DFT results

r²SCAN run on Pd2 Sb1 Sr1 (Pnma, orthorhombic) finished: interband contribution to ε2 at 0.5 eV = 13, interband contribution to ε2 at 0.75 eV = 16, interband contribution to ε2 at 1 eV = 16, interband contribution to ε2 at 1.25 eV = 15, interband contribution to ε2 at 1.5 eV = 15, interband contribution to ε2 at 2 eV = 17
HSE06 + SOC run on beta-SnS (Cmcm), electrons finished: thermopower S with 1e+18 carriers/cm³ at 300 K = -360 μV/K, thermopower S with 1e+19 carriers/cm³ at 300 K = -173 μV/K, thermopower S with 1e+20 carriers/cm³ at 300 K = -49 μV/K
HSE06 run on Ag2 Al1 In1 O4 (P-3m1, trigonal), missing O atom, 2d position, fractional coordinates 1/3, 2/3, 0.09 (remark: further charges may be stable) finished: E(+/2+) - E_VBM = 0.31 eV, E_CBM - E(+/2+) = 1.73 eV, E(0/+) - E_VBM = 0.77 eV, E_CBM - E(0/+) = 1.28 eV
r²SCAN run on half-Heusler ScPtSb finished: density = 9.38 g/cc, E_compound − E_competing phases = -265 meV per atom, E_coh = 5.37 eV per atom